| Formula | Symmetry | Case | Functional | Result |
|---|---|---|---|---|
| CrRh$_{4}$CuGa$_{2}$ | P4/mmm, tetragonal | - | r2SCAN | volume scaling exponent of the magnetic moment 1.08; bulk modulus −V(∂P/∂V) 214 GPa |
| Ag$_{3}$Au$_{4}$In$_{2}$ | C2/m, monoclinic | - | r2SCAN | modulus of rigidity 19.2 GPa; Young's modulus of elasticity 54.6 GPa; lateral contraction ratio ν 0.42; D$_{calc}$ 13.6 g/cc; bulk modulus −V(∂P/∂V) 112 GPa; universal anisotropic index 2.4 |
| Hf$_{2}$TiRh$_{9}$ | P4/mmm, tetragonal | - | r2SCAN | Hf 5d orbital occupancy per atom 2.9; mean energy of the filled hafnium 5d states measured from the Fermi level -2.94 eV; Ti 3d orbital occupancy per atom 2.7; mean energy of the filled titanium 3d states measured from the Fermi level -2.33 eV; Rh 4d orbital occupancy per atom 8.2; mean energy of the filled rhodium 4d states measured from the Fermi level -2.70 eV |
| In$_{x}$Al$_{1-x}$P (x = 0.625)–GaAs heterointerface, coherently strained to (001)-oriented GaAs | - | - | HSE06 + spin-orbit coupling | ΔE$_{c}$ (GaAs relative to In$_{0.625}$Al$_{0.375}$P) -0.282 eV; ΔE$_{v}$ (In$_{0.625}$Al$_{0.375}$P relative to GaAs) -0.599 eV; theoretical band gap of In$_{0.625}$Al$_{0.375}$P 2.185 eV; theoretical band gap of GaAs 1.304 eV |
| KCuSnCl$_{6}$ | P$\bar{3}$1c, trigonal | - | r2SCAN+rVV10 | abs(C$_{Q}$) for Cl 31.2 MHz; max. NQR freq. (Cl) 16.1 MHz |
| Hf4AlC2Te | P-6m2 | (11-20) surface, 8.4 Å film | r2SCAN+SOC | WF 3.65 eV |
| Sc$_{2}$AsSe | R$\bar{3}$m, rhombohedral | - | PBEsol | modulus of rigidity 57 GPa; Young's modulus of elasticity 141 GPa |
| TaNb$_{2}$N | C2/m, monoclinic | - | PBEsol | K$_{0}$ 238 GPa |